We ran r2SCAN with spin–orbit coupling on Ga4V2Zr (space group I4/mmm) and found that its MAE is -0.060 meV per magnetic atom.
We ran r2SCAN with spin–orbit coupling on Rh5CrMg4 (space group P4/mmm) and found that its MAE is 0.25 meV per magnetic atom.
When Ga2Rh5Fe (space group I4/mmm) is calculated with r2SCAN with spin–orbit coupling, the MAE is 0.54 meV per magnetic atom, the magnetic hardness parameter κ is 2.00, the upper bound on (BH)_max is 49 kJ/m³ and the spin magnetization is 0.50 T.
We ran r2SCAN with spin–orbit coupling on GaNi3Mn2 (space group P-3m1) and found that its MAE is -0.013 meV per magnetic atom and its spin magnetization is 1.52 T.